DFT results

DFT-r2SCAN run on Zr₃AsN [Cmcm, #63], (100) face, Zr₃AsN termination above Zr₃AsN finished: tensile surface stress averaged over directions = 1.4 N/m